Computed values

* monoclinic Ni₅O₈ in C2/m: DFT (PBEsol) (remark: not the ground state; doubtful) unit cell volume 239.6 Å³, number of atoms in the cell 26, volume per atom 9.217 Å³
* TaGa2Al in I4/mmm: TM cell volume (8 atoms) 122.3 Å³, volume per atom 15.29 Å³
* rhombohedral CsErSe₂ in R3̄m: r2SCAN+rVV10 volume of the conventional unit cell (hexagonal axes) 374.3 Å³, number of formula units Z 3
* hexagonal Mo₂Co₃Al in P6₃/mmc: EAM (force field) cell volume (Z = 2) 166.4 Å³, volume per atom 13.87 Å³
* trigonal SnSi₂Ge₃ in P3m1: MS0 volume of the conventional unit cell 141.6 Å³, number of formula units Z 1
* monoclinic CsHfS₃ in C2/c: r2SCAN+rVV10 unit-cell volume (40 atoms) 1175 Å³, volume per atom 29.38 Å³
* rhombohedral CdGaAsS in R3m: PET-OMAD-S+D3(BJ) (machine-learned potential) unit cell volume (hexagonal axes) 274.7 Å³, number of atoms in the cell 12, volume per atom 22.89 Å³
* hexagonal Y₆GaSn₂ in P6̄2m: DFT (r2SCAN) volume of the unit cell 255.5 Å³, number of atoms in the cell 9, volume per atom 28.39 Å³
* orthorhombic ScAgAlSn in Pmmm: LAK volume of the conventional unit cell (Z = 1) 81.39 Å³
* tetragonal Ta₃S₂ in I4/mmm: vdW-DF3-opt2 unit cell volume (10 atoms) 171.7 Å³
* La2Cd17 in R-3m: DFT (r2SCAN) unit cell volume (hexagonal axes, 57 atoms) 1299 Å³
* WMoO6 in Amm2: MACE-MPA-0 (machine-learned potential) unit-cell volume (16 atoms) 234.4 Å³, volume per atom 14.65 Å³
* trigonal Cs₄HgS₂ in P3m1: r2SCAN+rVV10 unit-cell volume (7 atoms) 314.8 Å³
* orthorhombic NaInOS in Pmm2: MACE-MPA-0 (machine-learned potential) unit cell volume (Z = 1) 85.31 Å³
* FeP2 in I4/mcm: TM volume of the conventional unit cell 138.1 Å³, number of atoms in the cell 12, volume per atom 11.51 Å³
* tetragonal In₂GeTe in I4̄2d: r2SCAN+D3(BJ)-ATM+SOC unit cell volume (Z = 4) 517.2 Å³, volume per atom 32.32 Å³